Calculated properties

1. PbPtTe (P213): DFT-r2SCAN theoretical density 11.85 g/cc, cohesive energy 4.01 eV atom⁻¹, N(EF) 0.191 per eV per atom
2. BiSbSe₃ (R3m), 2D sheet, 1-layer: PBE+D3(BJ) energy of cleavage 0.41 J m⁻²
3. MgO: LAK hole effective mass mh* harmonically averaged over directions 0.916 mₑ
4. CaF₇Sb (P4₂/m): DFT-r2SCAN computed E_gap 5.09 eV
5. Cs₂Te (Fm3̄m): DFT-r2SCAN theoretical density 3.63 g/cc, decomposition energy (negative if stable) -167 meV per atom, cohesive energy 2.45 eV atom⁻¹ [experiment: Cs2Te (Pnma): density = 4.3 g/cm³ (pycnometric)]
6. HgInRh₃S₂ (R3̄m): DFT-r2SCAN magnetization M 0.00 μB per atom
7. ScNiZn (Pnma): DFT-PBE bulk modulus B 103 GPa
8. Pd, (111) slab, t_film = 11.2 Å: RPBE density of states within about 0.2 eV of the Fermi energy 2.206 states/eV per atom
9. AcNaO₂ (R3̄m): DFT-HSE06 magnetization M 0.00 μB per atom
10. rock-salt BaSe, at 6 GPa: WC hole effective mass mh* harmonically averaged over directions 0.418 mₑ
11. CMo₂NTa₂ (I4̄m2): DFT-r2SCAN V/N 12.8 A^3/atom
12. MoW₂ (Fmmm), -1.5% strain applied along the [100] axis: DFT-PBEsol computed E_gap 0.00 eV
13. GaPd₂V (I4/mmm): DFT-r2SCAN magnetization M 0.00 μB per atom
14. CN₂NbTa₂ (P3m1): PET-OMat-S (machine-learned potential) wavenumber of the lowest-lying optical phonon at the Brillouin zone centre (negative if imaginary) 109.4 1/cm
15. H-phase AlCTi₂, (0001)-plane biaxial strain: -1.5%: DFT-PBEsol density of states within about 0.2 eV of the Fermi energy 0.356 states/eV per atom, strain energy 7.071 meV per atom, mean in-plane stress σ∥ (positive = tensile) -5.649 GPa
16. Zr4CuSi (I422): DFT-r2SCAN V/N 19.3 A^3/atom
17. AlBaI₇Zn (P1): r²SCAN+rVV10 orientation-averaged dn/dp 93.82 10⁻³ per GPa, maximum n⁷p²/(ρv) for Brillouin scattering 1089.4 10⁻⁹ m² s/kg
18. rock-salt MnO (Fm3̄m): DFT-r2SCAN largest site-resolved magnetic moment 4.17 μB, magnetic polarization J 0.00 T, energetic preference for ferromagnetism over the lowest-lying alternative ordering -116.5 meV per magnetic atom [experiment: ordered moment = 5 μB (for Mn, neutron diffraction)]
19. Au₂Ca₃P₄Zn₂ (P3̄m1): r²SCAN+rVV10 plasmonic FOM (−Re ε/Im ε) at 633 nm 0.00, spectral reflectance at 633 nm 38 %
20. Ruddlesden-Popper Ba₂O₄Sn, +0.8% strain applied along the [001] axis: DFT-PBEsol (remark: without LO-TO splitting) maximum zone-center phonon frequency (no LO-TO splitting) 613 1/cm
21. CrNaO₄P (Fdd2): r²SCAN+U magnetization M 0.00 μB per atom
22. AlNbRu₂ (Fm3̄m): AM05 density of states within about 0.2 eV of the Fermi energy 0.083 states/eV per atom
23. Ba₂F₁₂GePb (C2/m), -4.5% strain applied along the [010] axis: PW91 V/N 15.6 A^3/atom
24. cubic O₃Re, (001)-plane biaxial strain: +2.4%: rev-vdW-DF2 ρ0 × λ (∥ c) 13.62 10⁻¹⁶ Ω m², strain energy 28.97 meV per atom, mean in-plane stress σ∥ (positive = tensile) 13.86 GPa